r²SCAN gives CaAg2Au in Cmcm, no. 63 a width of hyperbolic range of 0.00 eV and a mean interband ε2 from 800 to 2500 nm of 40.
r²SCAN gives Hf3Au2Zn4 in C2/m, no. 12 a width of hyperbolic range of 0.00 eV and a mean interband ε2 from 800 to 2500 nm of 29.